r²SCAN+rVV10 gives monoclinic SiSe2F5 in #12 a permittivity at 633 nm (ε1) of 3.5 and a permittivity at 633 nm (ε2) of 0.04.
r2SCAN gives orthorhombic Ti5ON4 in #71 a permittivity at 633 nm (ε1) of -12 and a permittivity at 633 nm (ε2) of 4.3.